compound  space group  theory  reflectance at 589 nm [%]  refractive index at 589 nm  extinction coefficient at 589 nm  refractive index at 193 nm  extinction coefficient at 193 nm
SrO2  Pnma  MGGAC  6.244  1.666  0.000  1.848  0.130